Calculated properties

Q: What does r²SCAN give for DyPdSn [Pnma] (remark: 4f moments left out)?
A: The net moment per formula unit is 0.00 μB.

Q: What does PBE+U give for LiCr₃Ag₄O₈ [R3̄m] (remark: another spin order may be lower)?
A: The magnetic moment is 7.60 μB/formula unit.